RaHf(AsO4)2 (C2/m) by r2SCAN → mean Bader basin volume (Ra) 29.9 Å³, mean Bader basin volume (Hf) 9.9 Å³, mean Bader basin volume (As) 7.9 Å³, mean Bader basin volume (O) 17.1 Å³
Ca₄PdAu₃ (No. 25) by r2SCAN → mean Bader basin volume (Ca) 14.7 Å³, mean Bader basin volume (Pd) 33.4 Å³, mean Bader basin volume (Au) 35.3 Å³